DFT results

r2SCAN gives the 237Np nuclear gamma resonance (NGR) spectrum of Np$_2$CmO$_6$ (C2) a mean isomer shift δ with respect to NpAl$_2$ of -17 mm/s.